Computed values

compound  space group  case  method  remark  result
KHgTlTe  F4̄3m, no. 216  -  r2SCAN+rVV10  -  calculated least direct gap 1.45 eV; calculated band gap with spin-orbit coupling 0.92 eV
Co₂NiAgAl₄  Pmm2, no. 25  -  PBEsol  -  formation energy -0.43 eV per atom
CsBiFeCl₆  C2, no. 5  -  r2SCAN+U+rVV10  -  field gradient Vzz (Cs) -5.78 ×10²¹ V/m²; field gradient's asymmetry (Cs) 0.05; quadrupole coupling size (Cs) 0.479 MHz; highest NQR line (Cs) 0.103 MHz; field gradient Vzz (Bi) 3.12 ×10²¹ V/m²; field gradient's asymmetry (Bi) 0.22
Ti₅GaSb₂  I4/mcm, no. 140  -  HSE06  -  density of states within about 0.4 eV of the Fermi level 0.542 states/eV per atom
C₆H₄F₈N₂P₄  P1̄, no. 2  -  HSE06  -  calculated least direct gap 5.20 eV; calculated band gap with spin-orbit coupling 5.15 eV
Ba₂AuScO₆  Fm3̄m, no. 225  at 600 K  r2SCAN  -  lattice thermal conductivity 3.4 W/(m K); isotopically pure lattice thermal conductivity 3.4 W/(m K); lattice thermal conductivity in 100 nm grains 2.7 W/(m K); lattice thermal diffusivity 1.2 mm²/s; isochoric heat capacity 2.85 MJ/(m³ K); heat capacity weighted anharmonic linewidth percent of frequency 4.2
MgZn₂O₃  Cc, no. 9  -  r2SCAN  -  electronic permittivity 3.69; ionic permittivity 3.90; refractive index 1.92; birefringence 0.009; reflectance below the gap 0.100; electronic polarisability 8.00 Å³ per formula unit
Co₅Al₂Te₃  P3̄m1, no. 164  -  r2SCAN+rVV10  -  volume 16.3 Å³ per atom
In₂Ga₅Sn₂  C2/m, no. 12  -  r2SCAN  -  plasma frequency 6.01 eV; rms Fermi velocity 9.06 ×10⁵ m/s; resistivity times mean free path 13.5 ×10⁻¹⁶ Ω m²; lowest plasma frequency 5.44 eV; highest plasma frequency 6.70 eV; resistivity times mean free path along best axis 11.4 ×10⁻¹⁶ Ω m²
CaZr₂TeO₈  Cmmm, no. 65  -  r2SCAN  -  field gradient Vzz (Ca) 5.54 ×10²¹ V/m²; field gradient's asymmetry (Ca) 0.37; quadrupole coupling size (Ca) 5.47 MHz; highest NQR line (Ca) 1.15 MHz; field gradient Vzz (Zr) 7.00 ×10²¹ V/m²; field gradient's asymmetry (Zr) 0.21
Rh4PdPt8  C2/m  -  r2SCAN  -  plasma frequency 5.51 eV; rms Fermi velocity 3.67 ×10⁵ m/s; resistivity times mean free path 7.00 ×10⁻¹⁶ Ω m²; lowest plasma frequency 5.03 eV; highest plasma frequency 5.78 eV; resistivity times mean free path along best axis 6.38 ×10⁻¹⁶ Ω m²
Ir7Sn  Fm-3m  -  PET-MAD-S 1.6 (machine-learned potential)  -  formation energy 0.00 eV per atom
Ag₃TaTe₄  P4̄3m, no. 215  -  HSE06  -  calculated band gap 1.90 eV
Ca₃NbPd₁₂  P4/mmm, no. 123  -  r2SCAN  -  states at the Fermi level 0.51 per eV per atom
HfZrO₄ (HZO)  Pc, no. 7  oxygen–zirconium divacancy (VO–VZr), an ordered alloy  HSE06  the host may rearrange around v_O–v_Zr(0)  net spin moment (charge 0) 0 μB
W2IrCo  P4/mmm  -  PBEsol  -  formation energy -0.12 eV per atom
Zr3Rh2Pd  Cmmm  -  r2SCAN  -  mean Bader basin volume (Zr) 13.9 Å³; mean Bader basin volume (Rh) 22.3 Å³; mean Bader basin volume (Pd) 21.5 Å³
Mg₅O(OH)₈  P3̄m1, no. 164  -  r2SCAN+rVV10  -  net magnetic moment 0.00 μB per atom
(103) BaLuCuFeO₅ surface  P4mm, no. 99  O termination above Cu, half a layer of O and LuO, from the bulk band edges  HSE06  -  surface ionization energy 6.46 eV
Na3BiPu2Se6  C2/m  -  r2SCAN+rVV10  -  energy above hull 0.0 meV/atom; cohesive energy 3.93 eV/atom; density 6.49 g/cm³; formation energy with spin-orbit coupling -1.422 eV/atom
Nb2Ta3  C2/m  -  r2SCAN  -  mean distance from the Ta site to its 8 nearest neighbours 2.868 Å
Nb₅Ge₃B  P6₃/mcm, no. 193  -  r2SCAN  metallic, and in good metals electrons carry most of the heat  electronic thermal conductivity by Wiedemann Franz at 300 K 16 W/(m K); bulk over shear modulus 1.66; longitudinal sound speed 6.56 km/s; transverse sound speed 3.79 km/s; mean sound speed 4.21 km/s; Debye temperature 504 K; minimum lattice thermal conductivity 1.3 W/(m K)
layered LiRhO2  R-3m  (11-20) surface, 9.1 Å film  rSCAN  -  surface electron affinity 4.39 eV
Ti₈C₃N  P6₃mc, no. 186  -  r2SCAN  -  elastic constant (C11) 299 GPa; elastic constant (C12) 116 GPa; elastic constant (C13) 81.3 GPa; elastic constant (C33) 324 GPa; elastic constant (C44) 69.1 GPa
MnPoI6  P-31m  -  r2SCAN+U+rVV10  -  energy above hull 34 meV/atom; density 5.22 g/cm³; formation energy with spin-orbit coupling -0.374 eV/atom
Ca₂ZrTiN₄  P2/m, no. 10  at 4 GPa  GW (G0W0 from r2SCAN)  -  calculated smallest direct gap 0.923 eV
BaLaAuSeS₂  Cmcm, no. 63  S vacancy defect (VS), in the growth that favours it most  r2SCAN+rVV10 with HSE06 band edges  further charges may be stable  formation energy with Fermi level at valence band top (charge +2) 0.94 eV; formation energy with Fermi level at valence band top (charge +1) 1.70 eV; formation energy with Fermi level at valence band top (charge 0) 2.23 eV
crystalline Zr3HfC4 on amorphous Al2O3  -  -  r2SCAN with HSE06 band edges  a learned potential made the glass; doubtful  hole barrier 3.804 eV
P4₂/mnm RuO₂(100) on Fm3̄m Li₂Te(110), coincidence cell 4  -  -  r2SCAN+rVV10  this method failed a lab check: work of separation  work of separation 1.33 J/m²
R3̄ ZnGeO₃(0001)/F4̄3m InP(111)B heterointerface  -  -  r2SCAN+rVV10 with HSE06 band edges  -  valence offset (film less substrate) -1.91 eV; conduction offset (film less substrate) 1.17 eV
Fe₂Al₄O₉  P3̄c1, no. 165  -  r2SCAN+U  -  density 4.43 g/cm³
Sr₂FeTiO₆  P4/mmm, no. 123  -  r2SCAN+U  -  bulk modulus 176 GPa